Compound	Symmetry	Functional	Result
Ni2InSb3	C2221	r2SCAN+rVV10	conventional cell volume 478.3 Å³; number of formula units Z 4; volume per atom 19.93 Å³
Pd2Al5	C2/c, #15	DFT-r2SCAN	unit-cell volume (28 atoms) 444.4 Å³; volume per atom 15.87 Å³